DFT results

ScWN3 in No. 11
functional: r2SCAN meta-GGA
bulk modulus B_0: 142 GPa

V3OF11 in No. 7
functional: r2SCAN+U+rVV10
electron effective mass parallel to the layers: 3.7 m₀
DOS effective mass m_d* of the conduction band: 7.3 m₀
effective density of states at the conduction band edge at room temperature: 4.9e+20 cm^-3
separation between the lowest conduction band and the next one of the same spin: 0.01 eV
m_h: 11 m₀
in-plane hole effective mass: 7.4 m₀

SrV(AsO4)2 in C2/m
functional: r2SCAN+U
⟨μ_spin(V)⟩ including induced moments: 1 μ_B

K2Tl2P2S6 in No. 12
functional: r2SCAN+rVV10
computed E_g (direct): 2.68 eV
computed E_g (with SOC): 2.51 eV